Simulation summary

YScO3 [Pnma], N on O's site, site 8d at 0.19 0.57 0.69 by r²SCAN with HSE06 band edges (remark: further charges may be stable) -> unpaired electrons (charge +3) 0.00, unpaired electrons (charge +2) 1, unpaired electrons (charge +1) 0.00, unpaired electrons (charge 0) 1, unpaired electrons (charge -1) 0.00